Computed values

SevenNet-0 (machine-learned potential) run on WZr2HfN4 (Pmm2, No. 25) finished: conventional cell volume = 92.26 Å³, number of formula units Z = 1, volume per atom = 11.53 Å³
HSE run on Ti5NbTa2C6 (Amm2) finished: conventional cell volume (28 atoms) = 324.8 Å³
r²SCAN run on TaLi2NaO4 (C2/m, No. 12) finished: conventional cell volume (Z = 2) = 171.7 Å³
SevenNet-0 (machine-learned potential) run on AuNa4H3 (Fmmm, No. 69) finished: conventional cell volume = 1152 Å³, number of formula units Z = 8
r2SCAN+U run on V3ScNaO5 (Pm, No. 6) finished: conventional cell volume (40 atoms) = 430.4 Å³, volume per atom = 10.76 Å³
HISS run on AlInCaF6 (P312, No. 149) finished: conventional cell volume = 156.5 Å³, number of formula units Z = 1
r2SCAN+rVV10 run on YCs3Sb2Te6 (C2/m, No. 12) finished: conventional cell volume = 935.8 Å³, number of atoms in the cell = 24
r²SCAN run on CuTi (Pmma, No. 51) finished: conventional cell volume = 56.79 Å³, number of formula units Z = 2
r2SCAN+SOC run on Zr3Ta3CN2 (P3m1, No. 156) finished: conventional cell volume = 133.9 Å³, number of formula units Z = 1
r2SCAN+U run on Ni2PbF6 (P-31m, No. 162) finished: conventional cell volume (9 atoms) = 127.4 Å³
HISS run on Zr2Ti2GeSi (P4mm) finished: conventional cell volume = 106.1 Å³, number of atoms in the cell = 6
r²SCAN run on RhNb8 (I4/mmm, No. 139) finished: conventional cell volume (18 atoms) = 314.3 Å³